Calculated properties

With DFT-r2SCAN, we obtain for cubic Ag1 Au2 Mn1 [Fm-3m] a real relative permittivity (n² − k²) at 633 nm of -12 and an imaginary part of the dielectric constant at a wavelength of 633 nm of 15.